Simulation summary

At the r2SCAN level, Ba4Fe2I5S4 [I4/m, No. 87] shows a shear modulus G of 15 GPa and an E of 38 GPa.
According to r2SCAN, B4TaTm [P6/mmm, No. 191] has a shear modulus G of 237 GPa and an E of 537 GPa.
According to r2SCAN, Ti8VCo [P4/m] has a shear modulus G of 47 GPa and an E of 124 GPa.
At the r2SCAN+U level, MoO3W [R-3, No. 148] shows a shear modulus G of 42 GPa and an E of 116 GPa.
According to r2SCAN, Co2Ge2Mg [I4/mmm, No. 139] has a shear modulus G of 42 GPa and an E of 112 GPa.
At the r2SCAN level, MgYZn2 [P6_3/mmc, No. 194] shows a shear modulus G of 45.6 GPa, an E of 111 GPa, a Poisson's ratio σ of 0.22, a density of 5.05 g/cm^3, a K of 64.9 GPa and an A^U of 0.07.
At the r2SCAN level, O7Re2Y2 [Fd-3m, No. 227] shows a shear modulus G of 96 GPa and an E of 250 GPa.
According to r2SCAN+U, KLi6O6U [R-3m, No. 166] has a shear modulus G of 43.7 GPa, an E of 113 GPa, a Poisson's ratio σ of 0.29, a density of 4.49 g/cm^3, a K of 90.9 GPa and an A^U of 1.3.
At the r2SCAN level, HfRuSb [F-43m] shows a shear modulus G of 51.4 GPa, an E of 139 GPa, a Poisson's ratio σ of 0.35, a density of 10.7 g/cm^3, a K of 154 GPa and an A^U of 0.14.
According to r2SCAN, Mg3Zn2In5N5S5 [Pmc21] has a shear modulus G of 38 GPa and an E of 100 GPa.
According to r2SCAN, rock-salt CaTe [Fm-3m] has a shear modulus G of 26 GPa and an E of 65 GPa.
According to r2SCAN, CoFe5MnV [C2/m, No. 12] has a shear modulus G of 87 GPa and an E of 220 GPa.
According to r2SCAN, Ba2Bi3In2 [C2/m, No. 12] has a shear modulus G of 12 GPa and an E of 33 GPa.
According to r2SCAN+U, calcium-ferrite-type CaCo2O4 has a shear modulus G of 134 GPa and an E of 332 GPa.
At the r2SCAN level, La2Ru2Si [C2/c, No. 15] shows a shear modulus G of 23.3 GPa, an E of 64.4 GPa, a Poisson's ratio σ of 0.38, a density of 7.81 g/cm^3, a K of 80.7 GPa and an A^U of 1.8.
At the r2SCAN level, InPt8 [I4/mmm, No. 139] shows a shear modulus G of 66.5 GPa, an E of 183 GPa, a Poisson's ratio σ of 0.38, a density of 19.7 g/cm^3, a K of 249 GPa and an A^U of 0.41.